formula; space group; theory; result
Hf4CoRh3; I4/mmm; DFT (r2SCAN); "field gradient Vzz (Hf) 1.46 ×10²¹ V/m²; field gradient's asymmetry (Hf) 0.95; quadrupole coupling size (Hf) 119 MHz; highest NQR line (Hf) 23.0 MHz; field gradient Vzz (Co) -0.57 ×10²¹ V/m²; field gradient's asymmetry (Co) 0.18"
tetragonal LaMgPt2Al; No. 119; DFT (r2SCAN); "field gradient Vzz (La) 9.83 ×10²¹ V/m²; field gradient's asymmetry (La) 0.00; quadrupole coupling size (La) 49.0 MHz; highest NQR line (La) 10.5 MHz; field gradient Vzz (Mg) 0.34 ×10²¹ V/m²; field gradient's asymmetry (Mg) 0.00"
tetragonal Cs2VI2Br4; No. 139; r²SCAN+U+rVV10; "field gradient Vzz (Br) 24.5 ×10²¹ V/m²; field gradient's asymmetry (Br) 0.15; quadrupole coupling size (Br) 183 MHz; highest NQR line (Br) 91.7 MHz"
CaGe(BO3)2; C2/c; DFT (r2SCAN); "field gradient Vzz (Ca) 2.65 ×10²¹ V/m²; field gradient's asymmetry (Ca) 0.67; quadrupole coupling size (Ca) 2.62 MHz; highest NQR line (Ca) 0.534 MHz; field gradient Vzz (Ge) -3.20 ×10²¹ V/m²; field gradient's asymmetry (Ge) 0.02"
cubic Ca12Ag6Al; No. 204; DFT (r2SCAN); field gradient Vzz (Al) 0.00 ×10²¹ V/m²
orthorhombic Sc6Ni5Sn; No. 65; DFT (r2SCAN); "field gradient Vzz (Sn) 1.67 ×10²¹ V/m²; field gradient's asymmetry (Sn) 0.34"
monoclinic C12H14Br2I4N2Pb; No. 14; r²SCAN+rVV10; "field gradient Vzz (Br) 74.5 ×10²¹ V/m²; field gradient's asymmetry (Br) 0.10; quadrupole coupling size (Br) 556 MHz; highest NQR line (Br) 279 MHz"
tetragonal SrCaMg30O32; No. 123; DFT (r2SCAN); "field gradient Vzz (Sr) 0.83 ×10²¹ V/m²; field gradient's asymmetry (Sr) 0.00; quadrupole coupling size (Sr) 6.10 MHz; highest NQR line (Sr) 1.02 MHz; field gradient Vzz (Ca) 0.83 ×10²¹ V/m²; field gradient's asymmetry (Ca) 0.00"
monoclinic BaVWO6; No. 5; r²SCAN+U; "field gradient Vzz (Ba) -6.99 ×10²¹ V/m²; field gradient's asymmetry (Ba) 0.38; quadrupole coupling size (Ba) 39.9 MHz; highest NQR line (Ba) 20.4 MHz; field gradient Vzz (V) 6.34 ×10²¹ V/m²; field gradient's asymmetry (V) 0.10"
orthorhombic Zr12Al3Sb; No. 47; DFT (r2SCAN); "field gradient Vzz (Sb) 1.29 ×10²¹ V/m²; field gradient's asymmetry (Sb) 0.25; quadrupole coupling size (Sb) 16.9 MHz; highest NQR line (Sb) 5.00 MHz"
monoclinic Bi6ZnP2O14F2; No. 15; DFT (r2SCAN); "field gradient Vzz (F) 16.2 ×10²¹ V/m²; field gradient's asymmetry (F) 0.06"
orthorhombic V12Sn3Sb; No. 47; DFT (r2SCAN); "field gradient Vzz (Sb) 1.81 ×10²¹ V/m²; field gradient's asymmetry (Sb) 0.98; quadrupole coupling size (Sb) 23.7 MHz; highest NQR line (Sb) 6.30 MHz"
monoclinic Rb3KZn2Sn2; No. 6; DFT (r2SCAN); "field gradient Vzz (K) -0.65 ×10²¹ V/m²; field gradient's asymmetry (K) 0.83; quadrupole coupling size (K) 0.947 MHz; highest NQR line (K) 0.525 MHz; field gradient Vzz (Zn) -13.0 ×10²¹ V/m²; field gradient's asymmetry (Zn) 0.29"
triclinic ScZr3Sn; No. 2; DFT (r2SCAN); "field gradient Vzz (Sc) -2.44 ×10²¹ V/m²; field gradient's asymmetry (Sc) 0.68; quadrupole coupling size (Sc) 13.0 MHz; highest NQR line (Sc) 2.65 MHz; field gradient Vzz (Sn) -4.78 ×10²¹ V/m²; field gradient's asymmetry (Sn) 0.70"
orthorhombic ScPtGaSi; No. 38; DFT (r2SCAN); "field gradient Vzz (Ga) 3.17 ×10²¹ V/m²; field gradient's asymmetry (Ga) 0.41; quadrupole coupling size (Ga) 13.1 MHz; highest NQR line (Ga) 6.73 MHz; field gradient Vzz (Si) 1.32 ×10²¹ V/m²"
tetragonal Ru2NbSn; No. 139; DFT (r2SCAN); "field gradient Vzz (Ru) 1.51 ×10²¹ V/m²; field gradient's asymmetry (Ru) 0.00; quadrupole coupling size (Ru) 16.8 MHz; highest NQR line (Ru) 5.05 MHz; field gradient Vzz (Nb) -0.63 ×10²¹ V/m²; field gradient's asymmetry (Nb) 0.00"